Simulation summary

Calculations on Co1 In1 Mn2 (P4mm, #99) with PBEsol+SOC (remark: another spin order may be lower) yield a total spin moment of 7.63 μB/formula unit.

Calculations on As1 Ge1 Se1 (Pnna, #52) with HSEsol yield a total spin moment of 0.00 μB/formula unit.

Calculations on W3Mo2O15 (P21/m) with r²SCAN+rVV10 yield a total spin moment of 0.00 μB/formula unit.

Calculations on CaVS3 (Pnma) with DFT-HSE06 (remark: another spin order may be lower) yield a total spin moment of 1.0 μB/formula unit.

Calculations on Ni1 Pt2 (I4/mmm, #139) with optB86b-vdW yield a total spin moment of 1.38 μB/formula unit.

Calculations on Cu2 Sc1 Si2 (I4/mmm, #139) with DFT-r2SCAN yield a total spin moment of 0.00 μB/formula unit.

Calculations on Al8 Co3 Cu3 Ni1 Pt1 (Pmm2, #25) with DFT-PBEsol (remark: another spin order may be lower) yield a total spin moment of 0.86 μB/formula unit.

With DFT-r2SCAN, we obtain for MnPd4Pt (C2/m) a total spin moment of 0.00 μB/formula unit.

With DFT-PBE, we obtain for Fe2Pt2PdNi (Cm) (remark: another spin order may be lower) a total spin moment of 7.60 μB/formula unit.

Calculations on Pt2As (P-62m) with DFT-r2SCAN yield a total spin moment of 0.00 μB/formula unit.

With r²SCAN+U, we obtain for Ni2 O4 Zr1 (P-4m2, #115) a total spin moment of 0.00 μB/formula unit.

With DFT-r2SCAN, we obtain for Cu2 O5 Sc2 Sr3 Te2 (I4/mmm, #139) a total spin moment of 0.00 μB/formula unit.

Calculations on Cu1 F5 Sc1 (C2/c, #15) with r²SCAN+U yield a total spin moment of 0.00 μB/formula unit.

Calculations on As1 Ge4 Sb3 Zr4 (P4mm, #99) with DFT-r2SCAN yield a total spin moment of 0.00 μB/formula unit.

Calculations on Hf6 Mn1 Sb2 (P-62m, #189) with DFT-r2SCAN yield a total spin moment of 0.00 μB/formula unit.

Calculations on Ag8 Al4 Na1 (I4/mmm, #139) with DFT-r2SCAN yield a total spin moment of 0.00 μB/formula unit.

With r²SCAN+rVV10, we obtain for Cs2 K1 Te4 U1 (P2/m, #10) a total spin moment of 0.00 μB/formula unit.

Calculations on O2 Zr3 (R-3m, #166) with r²SCAN+rVV10 yield a total spin moment of 0.00 μB/formula unit.

Calculations on Bi2 Pt2 Rh1 Sn1 (P-3m1, #164) with r²SCAN+rVV10 yield a total spin moment of 0.00 μB/formula unit.

Calculations on honeycomb layered Na3BiNi2O6 with DFT-r2SCAN (remark: other calculations of this phase find no net moment) yield a total spin moment of 4.00 μB/formula unit.

Calculations on Al4 C4 Si1 (Pmmn, #59) with DFT (LDA) yield a total spin moment of 0.00 μB/formula unit.

Calculations on Ba1 O3 Sn1 (C2/c, #15) with DFT-r2SCAN yield a total spin moment of 0.00 μB/formula unit.

With r²SCAN+rVV10, we obtain for K3WO3F3 (I4mm) a total spin moment of 0.00 μB/formula unit.

Calculations on Li2 N1 O2 V1 (Cmcm, #63) with r²SCAN+rVV10 yield a total spin moment of 0.00 μB/formula unit.